| Crystal | Space group | Theory | Result |
|---|---|---|---|
| tetragonal LaMg$_9$Pd$_2$ | No. 141 | r2SCAN meta-GGA | electrons per atom (filled shells, La 5d) 2.9; band centre from the Fermi level (filled shells, La 5d) -1.22 eV; electrons per atom (filled shells, La 4f) 0.1; band centre from the Fermi level (filled shells, La 4f) -0.83 eV; electrons per atom (filled shells, Pd 4d) 9.7; band centre from the Fermi level (filled shells, Pd 4d) -3.11 eV |
| RbAgCrTe3 | P21/m | r2SCAN+rVV10 | electrons per atom (filled shells, Te 5s) 1.8; band centre from the Fermi level (filled shells, Te 5s) -10.86 eV; electrons per atom (filled shells, Te 5p) 4.6; band centre from the Fermi level (filled shells, Te 5p) -2.30 eV |
| tetragonal BaIn$_6$Ge$_2$ | No. 123 | r2SCAN meta-GGA | electrons per atom (filled shells, Ge 4s) 1.5; band centre from the Fermi level (filled shells, Ge 4s) -8.15 eV; electrons per atom (filled shells, Ge 4p) 3.0; band centre from the Fermi level (filled shells, Ge 4p) -2.76 eV |
| rhombohedral LaSc$_2$Cu$_4$Al | No. 166 | r2SCAN meta-GGA | electrons per atom (filled shells, Cu 3d) 9.7; band centre from the Fermi level (filled shells, Cu 3d) -3.43 eV; electrons per atom (filled shells, Al 3p) 2.9; band centre from the Fermi level (filled shells, Al 3p) -3.08 eV |
| orthorhombic Ta$_6$NbW | No. 65 | r2SCAN meta-GGA | electrons per atom (filled shells, Ta 5d) 4.0; band centre from the Fermi level (filled shells, Ta 5d) -1.78 eV; electrons per atom (filled shells, Nb 4d) 4.3; band centre from the Fermi level (filled shells, Nb 4d) -1.75 eV; electrons per atom (filled shells, W 5d) 5.0; band centre from the Fermi level (filled shells, W 5d) -1.92 eV |
| monoclinic K$_2$LaUTe$_4$ | No. 10 | r2SCAN+rVV10 | electrons per atom (filled shells, U 5f) 3.2; band centre from the valence band top (filled shells, U 5f) -0.22 eV; electrons per atom (filled shells, Te 5s) 1.7; band centre from the valence band top (filled shells, Te 5s) -11.09 eV; electrons per atom (filled shells, Te 5p) 4.7; band centre from the valence band top (filled shells, Te 5p) -2.69 eV |
| Ni4CoO8 | C2/m | r2SCAN+U | electrons per atom (filled shells, Ni 3d) 8.0; band centre from the Fermi level (filled shells, Ni 3d) -3.79 eV; electrons per atom (filled shells, Co 3d) 7.2; band centre from the Fermi level (filled shells, Co 3d) -2.12 eV; electrons per atom (filled shells, O 2p) 4.9; band centre from the Fermi level (filled shells, O 2p) -3.63 eV |
| orthorhombic Y$_2$Rh$_3$Ga$_9$ | No. 63 | r2SCAN meta-GGA | electrons per atom (filled shells, Y 4d) 2.3; band centre from the Fermi level (filled shells, Y 4d) -2.62 eV; electrons per atom (filled shells, Rh 4d) 8.4; band centre from the Fermi level (filled shells, Rh 4d) -2.80 eV; electrons per atom (filled shells, Ga 4s) 1.0; band centre from the Fermi level (filled shells, Ga 4s) -6.73 eV |
| trigonal Cs$_2$PdPoO$_6$ | No. 164 | r2SCAN meta-GGA | electrons per atom (filled shells, O 2p) 4.9; band centre from the valence band top (filled shells, O 2p) -1.87 eV |
| FrAgCl₂ | Cmcm | r2SCAN+rVV10 | electrons per atom (filled shells, Ag 4d) 9.9; band centre from the valence band top (filled shells, Ag 4d) -1.96 eV; electrons per atom (filled shells, Cl 3p) 5.7; band centre from the valence band top (filled shells, Cl 3p) -2.44 eV |
| monoclinic C$_8$H$_6$ClNO | No. 14 | r2SCAN+rVV10 | electrons per atom (filled shells, N 2p) 3.7; band centre from the valence band top (filled shells, N 2p) -6.48 eV; electrons per atom (filled shells, Cl 3p) 5.1; band centre from the valence band top (filled shells, Cl 3p) -3.66 eV |
| triclinic Hg$_2$As$_2$O$_7$ | No. 2 | r2SCAN meta-GGA | electrons per atom (filled shells, Hg 5d) 9.9; band centre from the valence band top (filled shells, Hg 5d) -4.78 eV; electrons per atom (filled shells, As 4s) 0.5; band centre from the valence band top (filled shells, As 4s) -9.09 eV; electrons per atom (filled shells, As 4p) 1.2; band centre from the valence band top (filled shells, As 4p) -5.14 eV |
| tetragonal TaAuAl | No. 107 | r2SCAN meta-GGA | electrons per atom (filled shells, Ta 5d) 4.2; band centre from the Fermi level (filled shells, Ta 5d) -2.60 eV; electrons per atom (filled shells, Au 5d) 9.5; band centre from the Fermi level (filled shells, Au 5d) -5.96 eV; electrons per atom (filled shells, Al 3p) 2.3; band centre from the Fermi level (filled shells, Al 3p) -4.58 eV |
| tetragonal VPt$_6$Ga | No. 123 | r2SCAN meta-GGA | electrons per atom (filled shells, Ga 4p) 2.2; band centre from the Fermi level (filled shells, Ga 4p) -5.03 eV |
| orthorhombic LaRh$_2$Al$_3$ | No. 63 | r2SCAN meta-GGA | electrons per atom (filled shells, Al 3p) 2.0; band centre from the Fermi level (filled shells, Al 3p) -3.07 eV |
| rhombohedral MnTi(SO$_4$)$_3$ | No. 161 | r2SCAN+U | electrons per atom (filled shells, O 2p) 4.9; band centre from the valence band top (filled shells, O 2p) -4.04 eV |
| LaCu2Sb2O4Te2 | I4/mmm | r2SCAN+rVV10 | electrons per atom (filled shells, La 5d) 1.1; band centre from the Fermi level (filled shells, La 5d) -5.18 eV; electrons per atom (filled shells, La 4f) 0.2; band centre from the Fermi level (filled shells, La 4f) -3.93 eV; electrons per atom (filled shells, Cu 3d) 9.8; band centre from the Fermi level (filled shells, Cu 3d) -2.83 eV |
| tetragonal Sc$_4$Cu$_3$Ga$_{16}$ | No. 123 | r2SCAN meta-GGA | electrons per atom (filled shells, Sc 3d) 2.0; band centre from the Fermi level (filled shells, Sc 3d) -2.45 eV; electrons per atom (filled shells, Cu 3d) 9.6; band centre from the Fermi level (filled shells, Cu 3d) -4.34 eV; electrons per atom (filled shells, Ga 4s) 1.1; band centre from the Fermi level (filled shells, Ga 4s) -6.85 eV |
| monoclinic LiCr$_2$P$_3$O$_{10}$ | No. 11 | r2SCAN+U | electrons per atom (filled shells, Cr 3d) 4.4; band centre from the valence band top (filled shells, Cr 3d) -1.64 eV; electrons per atom (filled shells, P 3p) 1.0; band centre from the valence band top (filled shells, P 3p) -7.95 eV; electrons per atom (filled shells, O 2p) 4.9; band centre from the valence band top (filled shells, O 2p) -5.74 eV |
| cubic AgTi$_4$Se$_8$ | No. 216 | r2SCAN meta-GGA | electrons per atom (filled shells, Ag 4d) 9.7; band centre from the Fermi level (filled shells, Ag 4d) -4.17 eV; electrons per atom (filled shells, Ti 3d) 2.6; band centre from the Fermi level (filled shells, Ti 3d) -2.93 eV; electrons per atom (filled shells, Se 4p) 4.6; band centre from the Fermi level (filled shells, Se 4p) -3.18 eV |
| orthorhombic ScMgAuSn | No. 47 | r2SCAN meta-GGA | electrons per atom (filled shells, Sn 5p) 3.5; band centre from the Fermi level (filled shells, Sn 5p) -2.95 eV |
| Fe3Pt4Ag | P4/mmm | r2SCAN meta-GGA | electrons per atom (filled shells, Fe 3d) 6.5; band centre from the Fermi level (filled shells, Fe 3d) -3.41 eV; electrons per atom (filled shells, Pt 5d) 9.1; band centre from the Fermi level (filled shells, Pt 5d) -3.51 eV; electrons per atom (filled shells, Ag 4d) 9.8; band centre from the Fermi level (filled shells, Ag 4d) -4.49 eV |
| orthorhombic MnRhO$_4$ | No. 65 | r2SCAN+U | electrons per atom (filled shells, Mn 3d) 4.8; band centre from the Fermi level (filled shells, Mn 3d) -4.96 eV; electrons per atom (filled shells, Rh 4d) 6.9; band centre from the Fermi level (filled shells, Rh 4d) -3.65 eV; electrons per atom (filled shells, O 2p) 4.9; band centre from the Fermi level (filled shells, O 2p) -4.27 eV |
| orthorhombic AgZrF$_5$ | No. 71 | r2SCAN meta-GGA | electrons per atom (filled shells, Ag 4d) 9.9; band centre from the valence band top (filled shells, Ag 4d) -0.81 eV; electrons per atom (filled shells, Zr 4d) 1.5; band centre from the valence band top (filled shells, Zr 4d) -5.47 eV; electrons per atom (filled shells, F 2p) 5.6; band centre from the valence band top (filled shells, F 2p) -4.50 eV |
| rhombohedral La$_2$Te$_3$ (lanthanum sesquitelluride) | No. 167 | r2SCAN+rVV10 | electrons per atom (filled shells, La 5d) 1.8; electrons per atom (filled shells, La 4f) 0.2; band centre from the valence band top (filled shells, La 4f) -0.75 eV; electrons per atom (filled shells, Te 5s) 1.7; band centre from the valence band top (filled shells, Te 5s) -9.67 eV; electrons per atom (filled shells, Te 5p) 4.6 |
| rhombohedral RbTlSr$_2$I$_6$ | No. 146 | r2SCAN+rVV10 | electrons per atom (filled shells, Rb 4p) 6.0; band centre from the valence band top (filled shells, Rb 4p) -9.83 eV; electrons per atom (filled shells, Tl 6s) 2.0; band centre from the valence band top (filled shells, Tl 6s) -3.62 eV; electrons per atom (filled shells, Tl 6p) 0.9; electrons per atom (filled shells, I 5p) 5.7 |
| rhombohedral Bi$_5$Ga$_3$Cl$_{12}$ | No. 167 | r2SCAN+rVV10 | electrons per atom (filled shells, Bi 6s) 1.9; band centre from the valence band top (filled shells, Bi 6s) -9.46 eV; electrons per atom (filled shells, Bi 6p) 2.6; band centre from the valence band top (filled shells, Bi 6p) -1.36 eV; electrons per atom (filled shells, Ga 4s) 0.9; band centre from the valence band top (filled shells, Ga 4s) -8.74 eV |
| monoclinic In$_5$GaBr$_6$ | No. 12 | r2SCAN+rVV10 | electrons per atom (filled shells, Br 4p) 5.3; band centre from the valence band top (filled shells, Br 4p) -3.25 eV |
| orthorhombic CoNiPt | No. 44 | r2SCAN meta-GGA | electrons per atom (filled shells, Co 3d) 7.7; band centre from the Fermi level (filled shells, Co 3d) -2.78 eV; electrons per atom (filled shells, Ni 3d) 8.8; band centre from the Fermi level (filled shells, Ni 3d) -2.07 eV; electrons per atom (filled shells, Pt 5d) 9.0; band centre from the Fermi level (filled shells, Pt 5d) -3.98 eV |
| Ce6NbO12 | R-3 | r2SCAN+U | electrons per atom (filled shells, Ce 5d) 1.2; band centre from the Fermi level (filled shells, Ce 5d) -4.73 eV; electrons per atom (filled shells, Ce 4f) 1.0; electrons per atom (filled shells, Nb 4d) 2.5; band centre from the Fermi level (filled shells, Nb 4d) -5.87 eV |
| Sc2MgRh4Ga | P4/mmm | r2SCAN meta-GGA | electrons per atom (filled shells, Sc 3d) 1.8; band centre from the Fermi level (filled shells, Sc 3d) -2.53 eV; electrons per atom (filled shells, Rh 4d) 8.5; band centre from the Fermi level (filled shells, Rh 4d) -2.39 eV; electrons per atom (filled shells, Ga 4s) 1.2; band centre from the Fermi level (filled shells, Ga 4s) -6.93 eV |
| tetragonal Pu$_4$Cl$_5$F$_4$ | No. 87 | r2SCAN+U | electrons per atom (filled shells, F 2p) 5.5; band centre from the Fermi level (filled shells, F 2p) -7.52 eV |